Calculated properties

HSE06 hybrid DFT predicts that Mg3Y3Cu2Ga (space group P31m) has a DOS near E$_{F}$ (about ±0.4 eV) of 0.580 states/eV per atom.
r2SCAN+rVV10 predicts that a neutral molybdenum vacancy (V$_\text{Mo}$) (site 1 of 2) in Ta$_{3}$Mo$_{2}$Cr$_{3}$N$_{4}$ (space group P4mm) (48-site supercell) has a DOS near E$_{F}$ (about ±0.4 eV) of 0.376 states/eV per atom, a spin polarisation in the vicinity of the Fermi level of -1.70 %, a total spin moment m$_{s}$ of the cell of 10.59 Bohr magnetons and a maximum local spin moment of 2.339 Bohr magnetons.
DFT (PBEsol) gives a neutral silicon-on-tin antisite defect (Si$_\text{Sn}$) (site 4 of 4) in Si$_{3}$GeSn$_{2}$ (space group P3m1) (36-site supercell) a DOS near E$_{F}$ (about ±0.4 eV) of 0.195 states/eV per atom.
r2SCAN meta-GGA predicts that Y$_{2}$Mo$_{2}$O$_{7}$ pyrochlore (external pressure of 5 GPa) has a DOS near E$_{F}$ (about ±0.4 eV) of 0.217 states/eV per atom, a spin polarisation in the vicinity of the Fermi level of 99.93 % and a maximum local spin moment of 1.755 Bohr magnetons.